Within DFT-r2SCAN, Fe4Ir (I4/m) is found to have a cell volume per atom of 12 Å3/atom. Within DD-RSH-CAM, the point defect Pd_Si in beta-silicon nitride is found to have a no-phonon line energy for electron trapping by the defect in charge state -1 of 4.02 eV, a PL peak position for radiative electron capture by the -1 charge state of 2.94 eV and a FWHM at 300 K of the luminescence from electron capture by a centre of charge -1 of 0.73 eV. Within DFT-r2SCAN, MoCo5 (Cmmm) is found to have a cell volume per atom of 11 Å3/atom. cubic perovskite strontium chromite was studied in DFT-r2SCAN, where its total magnetic moment per atom equals 0.0 μB per atom. Within DFT-r2SCAN, ScRhAs (P-62m) is found to have an interband part of Im ε(ω) at a photon energy of 0.5 eV of 32, an interband part of Im ε(ω) at a photon energy of 0.75 eV of 17, an interband part of Im ε(ω) at a photon energy of 1 eV of 12, an interband part of Im ε(ω) at a photon energy of 1.25 eV of 14, an interband part of Im ε(ω) at a photon energy of 1.5 eV of 16 and an interband part of Im ε(ω) at a photon energy of 2 eV of 14. Within r2SCAN+rVV10, C12H6Br4O4S (C2/c) is found to have a calculated minimum direct energy gap of 3.30 eV. Sc3InN2 (P6_3/mmc) was studied in DFT-HSE06, where its Λ50 at 300 K (phonon BTE, HSE06) equals 27.5 nm and its four-phonon scattering rate normalized to the total rate for heat-carrying phonons at 300 K (BTE at the HSE06 level) equals 5.7 %. Within DFT-HSE06, Nd4Os6O19 (I23) (remark: 4f moments left out) is found to have a size of the largest magnetic moment inside any osmium atomic sphere of 0.72 Bohr magnetons. Within PET-OMat-S (machine-learned potential), LaLuCo2Si2 (Imma) (uniaxial [100] strain of -1.2%) (remark: doubtful: it relaxed to a cell whose proportions differ from the given one's by over 8%) is found to have a wavenumber of the lowest-lying optical phonon at the Brillouin zone centre (negative if imaginary) of 78.91 cm-1. The (10-14) surface of TiTaC2 (R-3m) (slab: large) was studied in DFT-r2SCAN, where its DFT-r2SCAN adsorption energy of atomic hydrogen equals 0.13 eV, its DFT-r2SCAN adsorption energy of atomic chlorine equals -1.08 eV and its hydrogen adsorption energy minus chlorine adsorption energy with the r2SCAN meta-GGA functional equals 1.21 eV. A dilute Si impurity in Ca3Rh8B6 (Fmmm) was studied in DFT-r2SCAN (remark: it replaces B), where its dissolution enthalpy under solute-saturated conditions equals 0.69 eV and its volume difference relative to the pure host equals 8.3 Å³ per solute atom. Within DFT-r2SCAN, Ti4V4Fe15Si9 (R3m) is found to have a density ρ of 6.98 g/cm^3, a decomposition energy ΔEd (compound minus competing phases) of 33 meV atom⁻¹ and a crystal binding energy relative to isolated atoms of 5.09 eV per atom.